Rh4Au2Ni5 (P-1)
functional: GGA-PBEsol
cell volume: 141.2 Å³
number of formula units Z: 1

usovite (Ba₂CaMgAl₂F₁₄)
functional: r²SCAN
cell volume: 1028 Å³
number of atoms in the cell: 80

triclinic ZnB₄Sb₃ (No. 1)
functional: r2SCAN+rVV10
cell volume (72 atoms): 1294 Å³

hexagonal La2O2S (P-3m1)
functional: GGA-PBE
cell volume (Z = 1): 100.6 Å³

rhombohedral YAg₃AuIn (No. 160)
functional: PET-OMat-S (machine-learned potential)
cell volume (hexagonal axes): 370.0 Å³
number of atoms in the cell: 18

trigonal Ga₂AlP₃ (No. 156)
functional: SevenNet-0 (machine-learned potential)
cell volume: 125.2 Å³
number of formula units Z: 1

Ba3Be3AsP2H3 (R3)
functional: r2SCAN+D3(BJ)-ATM
cell volume (hexagonal axes, Z = 3): 631.1 Å³

rhombohedral PdPt₆ (No. 166)
functional: GGA-PBEsol
cell volume (hexagonal axes): 317.0 Å³
number of atoms in the cell: 21
volume per atom: 15.09 Å³

tetragonal CoRuSi₂ (No. 123)
functional: GGA-PBEsol
cell volume: 45.97 Å³
number of atoms in the cell: 4

cubic Ni₇As (No. 225)
functional: GGA-PBE
cell volume: 358.7 Å³
number of formula units Z: 4
volume per atom: 11.21 Å³

orthorhombic NaGaO₂ (No. 33)
functional: r²SCAN
cell volume (Z = 4): 209.4 Å³
volume per atom: 13.09 Å³

LaCuSiTe4 (P4/nbm)
functional: HSE06+D3
cell volume: 396.9 Å³
number of formula units Z: 2
volume per atom: 28.35 Å³